DFT results

We ran r2SCAN on cesium lithium iridium oxide (CsLi6IrO6) (space group R-3m) and found that its electron DOS mass m_de is 13 mₑ, its effective density of states in the conduction band at room temperature is 1.2e+21 per cm³, its ΔE to next CB (same spin) is 0.02 eV, its effective mass of holes is 11 mₑ, its effective hole mass for density of states calculations is 12 mₑ and its hole effective density of states (Nv) at room temperature is 9.9e+20 per cm³.
We ran r²SCAN+rVV10 on C11H9CuN2O6P (space group P-1) and found that its hull distance is 196 meV/atom, its cohesive energy of the solid is 5.20 eV atom⁻¹ and its volumetric mass density is 2.06 g/cm^3.
When francium copper tin fluoride (Fr2Cu3SnF12) (space group R-3m) is calculated with r²SCAN shifted to the HSE06 gap, the n(E ⊥ c) at 589 nm is 1.53 and the refractive index n_c at 589 nm is 1.46.
When intermetallic CaMg2Al9 (space group R-3m) is calculated with r2SCAN, the reflectivity at 450 nm is 78 %, the reflectivity at 550 nm is 79 %, the reflectivity at 633 nm is 78 % and the reflectivity at 650 nm is 78 %.
When Na3MoN3 (space group Cc) is calculated with r²SCAN shifted to the HSE06 gap, the refractive index (589 nm, 3° from c) is 2.40, the index of refraction along b at a wavelength of 589 nm is 2.41 and the refractive index at 589 nm for light polarized almost perpendicular to the bc plane is 2.47.
When barium yttrium gold antimonide (BaYAu2Sb2) (space group P-3m1) is calculated with r²SCAN+rVV10, the real part of the dielectric function at 633 nm is 7.0 and the imaginary dielectric function ε_2(633 nm) is 25.
When NiSi3P4(102) (I-42m) covered by Ir(111) (Fm-3m) is calculated with r²SCAN+rVV10, the shortest interfacial contact distance is 2.28 Å and the interfacial dipole is 0.624 eV.
We ran r2SCAN on intermetallic Zr6IrBi2 (space group P-62m) and found that its average volume of zirconium atoms by Bader partitioning is 18.2 Å^3, its average volume of iridium atoms by Bader partitioning is 29.4 Å^3 and its average volume of bismuth atoms by Bader partitioning is 32.4 Å^3.
When C10H12BrNO4 (space group P-1) is calculated with r²SCAN+rVV10, the Br quadrupolar coupling magnitude is 549 MHz and the highest ν_NQR(Br) is 275 MHz.
When yttrium zirconium nitride (Y2ZrN3) (space group P-3m1) is calculated with PBEsol, the min. optical phonon freq. at Γ (imag. as negative) is 134.2 1/cm, the ρ_ph(300 K) in the ab plane is 15.81 uOhm cm, the ρ_ph(300 K) along c is 24.65 uOhm cm, the λ_e-ph is 0.380 and the electron mean free path λ (300 K) is 9.848 nm.
We ran r2SCAN on LaAcB2O6 (space group C2/c) and found that its average electron effective mass is 1.20 mₑ.
We ran OFR2 on Ag2PdF3Br (space group Amm2) and found that its mean atomic volume is 17.3 Å^3/atom.
When B2 LaSb is calculated with AM05+SOC, the calculated bandgap is 0.00 eV. In the lab, LaSb (NaCl type, Fm-3m) shows a band gap of 0 eV (a metal, no gap).
We ran r²SCAN+rVV10 on the C54-type TiSi2(010)–Tl(0001) interface and found that its work of interfacial separation per unit area is 1.15 J m-2, its min(W_sep, 2γ_metal) is 0.94 J m-2, its equilibrium contact angle is 0 degrees and its interlayer distance at the interface is 2.02 Å.
When potassium gold chloride (KAuCl2) (space group R-3m) is calculated with LDA, the directionally averaged hole effective mass (harmonic mean) is 1.672 mₑ.
We ran r2SCAN on CaBa3Sb2O9 (space group C2/c) and found that its ε_s is 19.2.
When InSrBaSbO6 (space group F-43m) is calculated with r2SCAN, the mean atomic volume is 13.9 Å^3/atom.
We ran HSE06 on rubidium iron telluride (RbFeTe2) (space group C2/c) and found that its calculated bandgap is 1.37 eV.
When lithium strontium chromium selenide (Li2SrCr2Se5) (space group P3m1) is calculated with r2SCAN, the ΔE_f is -1.23 eV atom⁻¹.
When Pb2HgS2Cl2 (space group C2/m) (+3% biaxial strain in the (001) plane, other dimensions held) is calculated with PBEsol (remark: doubtful), the average electron effective mass is 0.50 mₑ.
We ran r²SCAN with spin–orbit coupling on n-type conduction in mercury molybdenum oxide (HgMoO4) (space group C2/c) and found that its 600 K Seebeck coefficient when doped to 1e+18 carriers per cubic centimeter is -719 μV K⁻¹, its 600 K Seebeck coefficient when doped to 1e+19 carriers per cubic centimeter is -521 μV K⁻¹, its 600 K Seebeck coefficient when doped to 1e+20 carriers per cubic centimeter is -327 μV K⁻¹ and its 600 K Seebeck coefficient when doped to 1e+21 carriers per cubic centimeter is -155 μV K⁻¹.
When barium telluride (BaTe3) (space group P-42_1m) is calculated with HSE06, the calculated smallest valence-to-conduction band separation at the same k-point is 1.60 eV, the calculated band-gap energy (incl. SOC) is 1.40 eV and the calculated direct gap E_g,dir with spin-orbit coupling included is 1.40 eV.
We ran DD-RSH-CAM on a selenium vacancy (VSe) in mercury cadmium selenide (HgCd3Se4) (space group P-43m) and found that its (0/2+) thermodynamic transition level above the valence band edge is 1.22 eV and its (0/2+) thermodynamic transition level below the conduction band edge is 0.22 eV.
When yttrium copper tungsten oxide (YCuW2O8) (space group P2/c) is calculated with r2SCAN, the electron effective mass m_e* along the b direction is 2.4 mₑ, the m_e* (3° from [10−1]) is 2.8 mₑ and the electron effective mass at 23° from the normal to the bc plane is 8.3 mₑ.